First-principles data

## TcMg<sub>2</sub>LiN<sub>4</sub> [I-42m, #121]
r2SCAN results
unit-cell volume (16 atoms): 200.8 Å³

## chalcopyrite MnGeAs<sub>2</sub>
r2SCAN0 results
unit-cell volume: 379.5 Å³
number of atoms in the cell: 16

## PbAgLiN<sub>2</sub> [P-4m2, #115]
r2SCAN results
unit-cell volume: 75.88 Å³
number of atoms in the cell: 5

## Ag<sub>2</sub>Nb<sub>4</sub>O<sub>19</sub>Se<sub>4</sub> [P-1, #2]
r2SCAN results
unit-cell volume (29 atoms): 419.9 Å³
volume per atom: 14.48 Å³